formula  space group  theory  result
Al1 Ga1 Zr8  No. 83  DFT (PBEsol)  unit-cell volume 207.0 Å³; number of formula units Z 1
Sc2 Se1  No. 139  PET-OMAD-S (machine-learned potential)  unit cell volume (Z = 4) 225.5 Å³
Br2 Cl1 Cs1 Sn1  No. 123  DFT-LDA  volume of the unit cell 177.0 Å³; number of atoms in the cell 5; volume per atom 35.40 Å³
As2 Au3 K3  No. 166  r2SCAN meta-GGA  volume of the unit cell (hexagonal axes, Z = 3) 663.8 Å³; volume per atom 27.66 Å³
I6 K2 O18 Pt1  No. 148  r2SCAN meta-GGA  conventional cell volume (hexagonal axes, Z = 3) 1248 Å³
Ba3 Bi2 O9 Te1  No. 165  vdW-DF2  unit cell volume 536.1 Å³; number of formula units Z 2
B6 Fe3 Ni20  No. 225  r2SCAN meta-GGA  cell volume 1116 Å³; number of atoms in the cell 116; volume per atom 9.620 Å³
B2 Ca3 Pd7  No. 166  r2SCAN meta-GGA  conventional cell volume (hexagonal axes) 596.2 Å³; number of atoms in the cell 36; volume per atom 16.56 Å³
Au14ZnIn  P4/mmm  r2SCAN meta-GGA  conventional cell volume 280.6 Å³; number of formula units Z 1
Cl4 K1 O1 Os1  No. 12  r2SCAN+rVV10  unit-cell volume (Z = 2) 308.1 Å³; volume per atom 22.01 Å³
Y2RePt3Si4  P-4m2  r2SCAN+rVV10  volume of the conventional unit cell 169.7 Å³; number of atoms in the cell 10
cubic perovskite BaTiO<sub>3</sub>  -  optB86b-vdW  conventional cell volume (Z = 1) 63.65 Å³
C2 Hf1 Ta1  No. 187  PET-MAD-S 1.6 (machine-learned potential)  conventional cell volume (12 atoms) 149.0 Å³
Ca2 Sb1 Te4 Tl1  No. 11  r2SCAN+rVV10  unit cell volume (16 atoms) 524.2 Å³
Hf1 Mg1 Zn1  No. 107  OFR2  volume of the conventional unit cell (6 atoms) 110.3 Å³; volume per atom 18.38 Å³
Ag1 Cu1  No. 221  r2SCAN meta-GGA  unit cell volume (Z = 1) 28.76 Å³; volume per atom 14.38 Å³
TiSiO4  Pmma  SevenNet-l3i5 (machine-learned potential)  unit cell volume 250.3 Å³; number of formula units Z 2; volume per atom 20.86 Å³
F18 Ge1 Sn2 Sr3  No. 155  DFT (PBEsol)  unit cell volume (hexagonal axes, Z = 3) 1183 Å³
Cd3 Se1 Te2  No. 119  PBEsol+D3  unit cell volume (Z = 2) 369.9 Å³
Cu1 Mo1 Pt1  No. 107  PET-OMAD-S (machine-learned potential)  cell volume 83.03 Å³; number of atoms in the cell 6; volume per atom 13.84 Å³
Al5 Fe1 Ga1 Y2  No. 107  MACE-MPA-0 (machine-learned potential)  unit cell volume 327.1 Å³; number of atoms in the cell 18
fluorite-type ScH<sub>2</sub>  No. 225  r2SCAN meta-GGA  cell volume V (Z = 4) 108.0 Å³
CaPb2O2Cl2  C2/m  vdW-DF2  volume of the unit cell 351.9 Å³; number of formula units Z 2
N1 Ti1  -  LAK  unit cell volume (Z = 4) 78.26 Å³; volume per atom 9.782 Å³
H8 Mg2 Mn1 Sr1  No. 164  r2SCAN meta-GGA  unit cell volume (12 atoms) 117.4 Å³
Ir1 K1 O4  No. 88  r2SCAN meta-GGA  volume of the conventional unit cell (24 atoms) 407.5 Å³
S5 Se3 W4  No. 6  PBE+D3(BJ)  volume of the unit cell 219.8 Å³; number of atoms in the cell 12
B2 RhAl  -  DFT (PBEsol)  unit cell volume (2 atoms) 26.24 Å³
As1 Ga1 In1 Sb1  No. 160  DFT (PBEsol)  volume of the conventional unit cell (hexagonal axes) 340.8 Å³; number of atoms in the cell 12; volume per atom 28.40 Å³
ZrReP  P-62m  r2SCAN meta-GGA  unit cell volume 139.7 Å³; number of formula units Z 3
Al1 Hf1 N6 Zr4  No. 12  r2SCAN meta-GGA  cell volume V (24 atoms) 308.5 Å³; volume per atom 12.85 Å³
C<sub>18</sub>H<sub>48</sub>Si<sub>4</sub>Sn  No. 146  r2SCAN+rVV10  volume of the unit cell (hexagonal axes, Z = 3) 1955 Å³; volume per atom 9.180 Å³